DFT results

| crystal | theory | remark | result |
|---|---|---|---|
| AgIn with Cu on 3 of 10 Ag sites and Sn on 3 of 10 In sites | r2SCAN meta-GGA | it fails the test of stability | relative formation volume ΔVf/V_elements -2.26 %; ΔfH 0.0199 eV/atom; ΔE vs. competing phases 0.070 eV/atom |
| PtAl with Zn on 1 of 12 Pt sites | r2SCAN meta-GGA | - | relative formation volume ΔVf/V_elements -6.21 %; ΔfH -1.034 eV/atom; ΔE vs. competing phases 0.029 eV/atom |
| pure Pt7Zn12 | r2SCAN meta-GGA | - | relative formation volume ΔVf/V_elements -0.798 %; ΔfH -994 kJ/mol; ΔE vs. competing phases -139 kJ/mol; tensile modulus 157 GPa; bulk elastic modulus 160 GPa; modulus of rigidity (G) 59 GPa |
| pure CoSb | r2SCAN meta-GGA | - | relative formation volume ΔVf/V_elements -17.41 %; ΔfH -8.00 kJ/mol; ΔE vs. competing phases 11.24 kJ/mol; tensile modulus 147.300 GPa; bulk elastic modulus 100.5 GPa; modulus of rigidity (G) 58.6 GPa |
| Ni2Ga with 1 of 8 Ga atoms replaced by In | r2SCAN meta-GGA | - | relative formation volume ΔVf/V_elements -14.5 %; ΔfH -0.259 eV/atom; ΔE vs. competing phases 0.055 eV/atom |
| Pd2In3 with 2 of 12 In atoms replaced by Sb | r2SCAN meta-GGA | - | relative formation volume ΔVf/V_elements -8.55 %; ΔfH -0.4939 eV/atom; ΔE vs. competing phases 0.0377 eV/atom |
| AuSn4 with 1 of 4 Au atoms replaced by Co and 2 of 16 Sn atoms by Pb | r2SCAN meta-GGA | - | relative formation volume ΔVf/V_elements -1.72 %; ΔfH -0.0534 eV/atom; ΔE vs. competing phases 0.0250 eV/atom |
| Ag3In with 2 of 15 Ag atoms replaced by Ni | r2SCAN meta-GGA | - | relative formation volume ΔVf/V_elements -6.74 %; ΔfH -0.0177 eV/atom; ΔE vs. competing phases 0.056 eV/atom |